Computed values

Within r2SCAN+rVV10 shifted to the HSE06 gap, Cl4CsLiSr in P21/m is found to have a refractive index in the long-wavelength limit of 1.65, an ε_∞ of 2.73, a refractive index at a wavelength of 589 nm of 1.67, a long-wavelength Δn of 0.020, a birefringence value (Δn) at λ = 589 nm of 0.021 and an Abbe value of 49. Within r2SCAN+rVV10 and r2SCAN, 1T-HfSe2 in P-3m1 is found to have a Fröhlich coupling constant α for electrons of 1.34, a polaronic binding energy of a conduction electron of 32 meV, an e⁻ polaron eff. mass of 0.69 mₑ and an average energy of the polar longitudinal-optic modes of 23 meV. Within r2SCAN with HSE06 band edges, Cl replacing S in AgFSSr in P4/nmm (at the defect's most favorable μ limit) (remark: further charges may be stable; The perfect crystal gains by a distortion that a defect or a carrier set off in another calculation, so it is probably unstable at 0 K, and these numbers are for the undistorted form) is found to have a defect formation energy at the valence band maximum (q = -1) of 3.96 eV. AuKTe3 in C2/c was studied in r2SCAN+rVV10, where its energy above the convex hull equals 31 meV atom⁻¹, its cohesive energy (E_coh) equals 2.89 eV per atom, its ρ_calc equals 6.08 g/cc and its DFT+SOC formation energy equals -0.430 eV per atom. Within DFT (r2SCAN), CaCd2Cs2S4 in C2/m is found to have an electron band mass of 0.31 mₑ. Within DFT (PBEsol), BaCoFeP2 in C2 is found to have a formation enthalpy of -0.95 eV per atom. Within r2SCAN+U, CaFeF5 in P21/c (at 300 K) is found to have a lattice heat conductivity of 1.8 W/m·K, a κ_lat without phonon-isotope scattering of 1.8 W/m·K, a lattice thermal conductivity κ_L for 100 nm grains of 1.7 W/m·K, a lattice thermal diffusivity of 0.74 mm²/s, a C_V per unit volume of 2.48 MJ/(m³ K) and a heat-capacity-weighted anharmonic phonon linewidth as a percentage of frequency of 6.1. tetragonal TlS in I4/mcm was studied in BLYP (remark: doubtful: it includes the strain energy of another functional's geometry), where its formation enthalpy equals -0.17 eV per atom. In the lab, it shows a formation enthalpy of -52.72 kJ/mol (298 K). O6Rb2TeZn2 in C2/m was studied in DFT (r2SCAN), where its cell volume per atom equals 14.9 Å^3/atom. Ba2Rh4InSb3 in P-4m2 was studied in DFT (r2SCAN), where its formation enthalpy equals -0.74 eV per atom. Within DFT-LDA, Y substituting for Ba in Ba2LaTaO6 in R-3 (1 in 8) (remark: doubtful: it includes the strain energy of another functional's geometry) is found to have a substitution energy E_sub of 0.90 eV. MgNiGe3 in Cmmm was studied in DFT (r2SCAN), where its calculated energy gap equals 0.00 eV. Within DFT (r2SCAN), Ag4Au8Ba in I4/mmm is found to have a CIELAB lightness L* of 86, a CIELAB a* (+ red, − green) of -1, a b* of 14 and a CIELAB chroma C* of 15. Cs2Pd3Se4 in Fmmm was studied in r2SCAN+rVV10, where its r.m.s. amplitude of vibration of selenium parallel to the a axis at 298 K equals 0.133 Å, its rms displacement u_rms of Se along [010] at T = 298 K equals 0.120 Å and its u_rms of Se along c at 298 K equals 0.155 Å. Within DFT (r2SCAN), AuCu5Sc6 in Cmmm is found to have a plasma frequency ω_p of 4.35 eV, a square root of the mean-square Fermi velocity of 4.54 ×10⁵ m/s, a product of electrical resistivity ρ and carrier mean free path λ of 12.6 ×10⁻¹⁶ Ω m², a smallest intraband plasma frequency of 4.10 eV, a max. plasma freq. of 4.70 eV and a product of resistivity and electron mean free path along the most favourable axis of 11.3 ×10⁻¹⁶ Ω m². Within DFT (r2SCAN), TiAlGe in P4/nmm is found to have a CIELAB lightness L* of 76, a CIELAB a* (+ red, − green) of 2, a b* of -2 and a CIELAB chroma C* of 3. Pt in place of Ti at the interface of TiSi(010) on Si(110) (1.59×10¹⁴ per cm²) was studied in hybrid DFT (HSE06) (remark: another sort of site lies lower; a nearly equal site gives another shift; the contact is strongly strained; an idealized interface; the same calculation in r2SCAN failed its lab check), where its segregation energy from bulk TiSi equals -0.95 eV. AgAl3As2Se2 in P-4m2 was studied in DFT (r2SCAN), where its minimum optical phonon frequency ω_min at the Γ point (imaginary modes negative) equals 37.58 cm^-1, its κ_l,avg (300 K) equals 2.811 W/m·K, its κ_ph(300 K) perpendicular to the c axis equals 3.740 W/m·K and its mean κ_lat of the monoisotopic crystal at T = 300 K equals 2.830 W/m·K. Br6RbSnY in P312 was studied in HSE03, where its calculated minimum direct energy gap equals 4.121 eV. Br4KRbSn in I4mm was studied in r2SCAN + spin-orbit coupling, where its electronic band gap at the r2SCAN+SOC level equals 1.03 eV. Within DFT (r2SCAN), BCoTi in P-62m is found to have a titanium 3d density of states at the Fermi energy per eV per titanium atom of 0.24, a cobalt 3d density of states at the Fermi energy per eV per cobalt atom of 0.44 and a boron 2p density of states at the Fermi energy per eV per boron atom of 0.090. Sc2Te4Y in C2/m was studied in r2SCAN+rVV10, where its B_0 equals 48 GPa. Ag2Mg2SeO6 in C2/m was studied in DFT (r2SCAN), where its formation enthalpy equals -1.40 eV per atom. Within hybrid DFT (HSE06), GaPSZn in R3m is found to have a highest Γ-point phonon frequency without LO–TO splitting (HSE06) of 375 cm^-1, a maximum IR mode intensity calculated with HSE06 of 447 km/mol per formula unit, a HSE06 total integrated infrared absorption intensity per unit volume of 15.94 km/mol per Å³ and a fraction of the total IR intensity in the strongest line (HSE06) of 35 %.